Calculated properties

formula, space group, theory, bulk modulus K [GPa]
orthorhombic CoNi2 intermetallic, No. 63, r2SCAN, 219
tetragonal Ba2Mg4PbSn3 intermetallic, No. 115, PET-OMat-S (machine-learned potential), 35
CrVO4-type VPO4, Cmcm, r²SCAN+U, 119
triclinic AgN2Te, No. 2, optB88-vdW, 8